Calculated properties

With DFT-r2SCAN, we obtain for NaAgV2O4F4 (space group P2/c) a unit cell volume of 295.7 Å³ and a number of atoms in the cell of 24.
Calculations on Li2BiSbO6 (space group P4/m, no. 83) with PET-MAD-S 1.6 (machine-learned potential) yield a unit cell volume (10 atoms) of 119.4 Å³.
Calculations on FeIBrF (space group P-4m2, no. 115) with r²SCAN+rVV10 yield a unit cell volume of 194.6 Å³ and a number of atoms in the cell of 8.
Calculations on trigonal cesium nonachlorodibismuthate with DFT-PBEsol yield a unit cell volume of 469.6 Å³ and a number of atoms in the cell of 14.
Calculations on intermetallic PdNiCuGa (space group I-4m2, no. 119) with DFT-PBEsol yield a unit cell volume of 99.41 Å³, a number of atoms in the cell of 8 and a volume per atom of 12.43 Å³.
Calculations on Hf5C4N (space group Immm, no. 71) with DFT-HSE06 yield a unit cell volume of 246.5 Å³ and a number of formula units Z of 2.
With r²SCAN+rVV10, we obtain for BrCl3 (bromine trichloride) (space group C2/m, no. 12) a unit cell volume of 436.0 Å³ and a number of formula units Z of 4.
Calculations on the magnesium zinc oxide Mg3ZnO4 (space group Cmmm, no. 65) with DFT-PBE yield a unit cell volume of 156.1 Å³ and a number of formula units Z of 2.
With r²SCAN+rVV10, we obtain for MoTeS4 (space group P2/m, no. 10) a unit cell volume of 135.9 Å³, a number of formula units Z of 1 and a volume per atom of 22.65 Å³.
With SevenNet-0 (machine-learned potential), we obtain for the strontium calcium gold fluoride SrCaAu2F8 (space group I422, no. 97) a unit cell volume of 376.6 Å³ and a number of formula units Z of 2.
With SevenNet-0 (machine-learned potential), we obtain for Ba2HfZrSO5 (space group Imma) a unit cell volume of 670.2 Å³, a number of formula units Z of 4 and a volume per atom of 16.76 Å³.
Calculations on the neptunium nickel germanide NpNi2Ge2 (space group I4/mmm, no. 139) with rVV10 (remark: not the ground state) yield a unit cell volume (10 atoms) of 167.3 Å³ and a volume per atom of 16.73 Å³.
With MACE-MPA-0 (machine-learned potential), we obtain for intermetallic ScRh2Sn (space group P4/mmm, no. 123) a unit cell volume (Z = 1) of 66.77 Å³ and a volume per atom of 16.69 Å³.
With r²SCAN+D3(BJ), we obtain for HfSiO4 (space group I41/amd) a unit cell volume of 257.1 Å³ and a number of atoms in the cell of 24.
With PBE+U, we obtain for the calcium thallium nickel oxide CaTlNiO4 (space group P212121, no. 19) a unit cell volume of 405.2 Å³ and a number of formula units Z of 4.
With PET-OMAD-S (machine-learned potential), we obtain for the lutetium scandium nitride LuScN2 (space group Cmmm, no. 65) a unit cell volume (24 atoms) of 286.1 Å³.
Calculations on SmTeF (space group P4/nmm, no. 129) with DFT-PBEsol yield a unit cell volume (6 atoms) of 127.6 Å³ and a volume per atom of 21.27 Å³.
With DFT-HSE06, we obtain for the tungsten silicide W3Si4 (space group I4/mmm, no. 139) a unit cell volume of 191.5 Å³ and a number of formula units Z of 2.
Calculations on Ba3AlS4I (space group Ima2) with r²SCAN+rVV10 yield a unit cell volume (Z = 4) of 1088 Å³.
With DFT-r2SCAN, we obtain for the gold gallium sulfide AuGaS2 (space group R-3m, no. 166) a unit cell volume (hexagonal axes, 12 atoms) of 241.6 Å³.
With DFT-r2SCAN, we obtain for D024 TiNi3 a unit cell volume of 181.9 Å³ and a number of atoms in the cell of 16.
Calculations on intermetallic Co3Ni4Pd (space group P2/m, no. 10) with DFT-PBEsol yield a unit cell volume of 87.91 Å³ and a number of formula units Z of 1.
With DFT (LDA), we obtain for YNbO4 (space group P-4m2) a unit cell volume (Z = 1) of 66.72 Å³.
Calculations on CsPbBr3 (cesium lead tribromide) (space group Pnma, no. 62) with PW91 yield a unit cell volume of 790.0 Å³ and a number of atoms in the cell of 20.
With DFT-PBEsol, we obtain for wurtzite indium(III) nitride a unit cell volume (4 atoms) of 61.91 Å³ and a volume per atom of 15.48 Å³.
Calculations on intermetallic Ni2AgZn (space group P4/mmm, no. 123) with DFT-PBEsol yield a unit cell volume (Z = 1) of 49.77 Å³ and a volume per atom of 12.44 Å³.
With DFT-PBEsol, we obtain for Ta3Si3CGe5 (space group P3m1) a unit cell volume (Z = 1) of 235.0 Å³.
With BEEF-vdW, we obtain for gray As (space group R-3m) (remark: it relaxed far from the starting structure) a unit cell volume (hexagonal axes) of 186.7 Å³ and a number of atoms in the cell of 6.
With r²SCAN+rVV10, we obtain for NaNi3BiS2 (space group R-3m) a unit cell volume (hexagonal axes) of 368.3 Å³ and a number of formula units Z of 3.
Calculations on SnSi2 (space group C2/m) with DFT-PBE yield a unit cell volume (Z = 4) of 299.6 Å³.
With SevenNet-0 (machine-learned potential), we obtain for M-type lutetium tantalate (space group C2/c, no. 15) a unit cell volume of 288.2 Å³ and a number of atoms in the cell of 24.
With DFT (LDA), we obtain for the scandium aluminum nitride Sc3AlN4 (space group Pm-3m, no. 221) a unit cell volume of 82.88 Å³ and a number of formula units Z of 1.